DFT results

Compound, Symmetry, Method, Result
Cu2MgV2O8, C2/m, r2SCAN+U, magnitude of CQ(Mg) 3.97 MHz; highest ν_NQR(Mg) 1.11 MHz; main component Vzz of the EFG tensor at V -1.52 ×10²¹ V/m²; electric field gradient asymmetry η at the vanadium nucleus 0.55; magnitude of CQ(V) 1.91 MHz; highest ν_NQR(V) 0.397 MHz
Bi2PdO4, P4/ncc, r²SCAN, magnitude of CQ(O) 3.88 MHz; highest ν_NQR(O) 1.14 MHz
Sc2MgIr3, Cmmm, r²SCAN, magnitude of CQ(Mg) 1.31 MHz; highest ν_NQR(Mg) 0.389 MHz
RbSi2O4(OH), Pna21, r²SCAN, magnitude of CQ(H) 0.082 MHz; highest ν_NQR(H) 0.064 MHz
CaLa2ZnN, P4/mmm, r2SCAN+rVV10, magnitude of CQ(La) 152 MHz; highest ν_NQR(La) 32.4 MHz; main component Vzz of the EFG tensor at Zn 1.91 ×10²¹ V/m²; electric field gradient asymmetry η at the zinc nucleus 0.00; magnitude of CQ(Zn) 5.62 MHz; highest ν_NQR(Zn) 1.69 MHz
CsRb2MoF6, P21/c, r2SCAN+U, magnitude of CQ(Rb) 11.2 MHz; highest ν_NQR(Rb) 6.37 MHz; main component Vzz of the EFG tensor at Mo 0.99 ×10²¹ V/m²; electric field gradient asymmetry η at the molybdenum nucleus 0.45; magnitude of CQ(Mo) 0.525 MHz; highest ν_NQR(Mo) 0.152 MHz
BaAg3Ga, Fmm2, r²SCAN, magnitude of CQ(Ga) 4.58 MHz; highest ν_NQR(Ga) 2.30 MHz
Cu2MgF8, P21/c, r²SCAN, magnitude of CQ(Mg) 3.04 MHz; highest ν_NQR(Mg) 0.913 MHz
BaCuVS3, Cmcm, r²SCAN, magnitude of CQ(Cu) 9.51 MHz; highest ν_NQR(Cu) 4.77 MHz; main component Vzz of the EFG tensor at V -5.40 ×10²¹ V/m²; electric field gradient asymmetry η at the vanadium nucleus 0.20; magnitude of CQ(V) 6.79 MHz; highest ν_NQR(V) 1.45 MHz
CrGeOS, Cm, r²SCAN, magnitude of CQ(Ge) 77.0 MHz; highest ν_NQR(Ge) 12.5 MHz; main component Vzz of the EFG tensor at O -7.38 ×10²¹ V/m²; electric field gradient asymmetry η at the oxygen nucleus 0.66; magnitude of CQ(O) 4.57 MHz; highest ν_NQR(O) 1.28 MHz
Sc2HfAg, P4/mmm, r²SCAN, magnitude of CQ(Hf) 433 MHz; highest ν_NQR(Hf) 92.9 MHz; main component Vzz of the EFG tensor at Ag -5.04 ×10²¹ V/m²; electric field gradient asymmetry η at the silver nucleus 0.00
K2MgHf2Se6, C2/m, r2SCAN+rVV10, magnitude of CQ(Mg) 0.657 MHz; highest ν_NQR(Mg) 0.193 MHz; main component Vzz of the EFG tensor at Hf -1.93 ×10²¹ V/m²; electric field gradient asymmetry η at the hafnium nucleus 0.39; magnitude of CQ(Hf) 157 MHz; highest ν_NQR(Hf) 33.2 MHz
GdCuO3, R-3c, r²SCAN, magnitude of CQ(Cu) 1.64 MHz; highest ν_NQR(Cu) 0.820 MHz; main component Vzz of the EFG tensor at O 11.0 ×10²¹ V/m²; electric field gradient asymmetry η at the oxygen nucleus 0.07; magnitude of CQ(O) 6.83 MHz; highest ν_NQR(O) 2.05 MHz
TiSbS3, Pnma, r2SCAN+rVV10, magnitude of CQ(Sb) 294 MHz; highest ν_NQR(Sb) 87.2 MHz
Fr4PoS, P4/mmm, r2SCAN+rVV10, magnitude of CQ(S) 0.672 MHz; highest ν_NQR(S) 0.336 MHz
SrCaAuGa, Amm2, r²SCAN, magnitude of CQ(Ca) 1.11 MHz; highest ν_NQR(Ca) 0.228 MHz; main component Vzz of the EFG tensor at Ga 4.26 ×10²¹ V/m²; electric field gradient asymmetry η at the gallium nucleus 0.31; magnitude of CQ(Ga) 17.6 MHz; highest ν_NQR(Ga) 8.96 MHz
TiNi2P2, P-3m1, r²SCAN, magnitude of CQ(Ni) 10.9 MHz; highest ν_NQR(Ni) 5.46 MHz; main component Vzz of the EFG tensor at P 0.80 ×10²¹ V/m²; electric field gradient asymmetry η at the phosphorus nucleus 0.00
MnCuZn4, P4/mmm, r²SCAN, magnitude of CQ(Cu) 8.81 MHz; highest ν_NQR(Cu) 4.41 MHz
SrLaIr2Ga2, P-3m1, r²SCAN, magnitude of CQ(La) 57.4 MHz; highest ν_NQR(La) 12.3 MHz; main component Vzz of the EFG tensor at Ga 14.2 ×10²¹ V/m²; electric field gradient asymmetry η at the gallium nucleus 0.00; magnitude of CQ(Ga) 58.7 MHz; highest ν_NQR(Ga) 29.4 MHz
Th2Mn2Ge2C, C2/m, r²SCAN, magnitude of CQ(Mn) 40.3 MHz; highest ν_NQR(Mn) 12.1 MHz; main component Vzz of the EFG tensor at Ge 10.1 ×10²¹ V/m²; electric field gradient asymmetry η at the germanium nucleus 0.20; magnitude of CQ(Ge) 48.0 MHz; highest ν_NQR(Ge) 7.97 MHz
KEr2CuSe4, Cmcm, r²SCAN, magnitude of CQ(Cu) 14.1 MHz; highest ν_NQR(Cu) 7.92 MHz
Ca2ZrRh4As3, P-4m2, r²SCAN, magnitude of CQ(Zr) 15.5 MHz; highest ν_NQR(Zr) 4.64 MHz
Sr2BiF8, Immm, r²SCAN, magnitude of CQ(Bi) 278 MHz; highest ν_NQR(Bi) 44.7 MHz
Nb2Ni2Rh, P4/mbm, r²SCAN, magnitude of CQ(Ni) 24.7 MHz; highest ν_NQR(Ni) 12.7 MHz; main component Vzz of the EFG tensor at Rh 6.88 ×10²¹ V/m²; electric field gradient asymmetry η at the rhodium nucleus 0.00